[DFT (PBEsol)] cubic C4 Ta1 Zr3 (Pm-3m): unit cell volume (Z = 1) = 97.73 Å³, volume per atom = 12.22 Å³